Simulation summary

r²SCAN gives Rb2LiCoH6 (P-3m1) (at 300 K) a phonon frequency below which 50% of the heat is carried of 60 1/cm and a phonon frequency below which 90% of the heat is carried of 199 1/cm.

r²SCAN gives CoIrGa2 (Fm-3m, cubic) a largest sphere-integrated spin magnetic moment of 1.23 Bohr magnetons.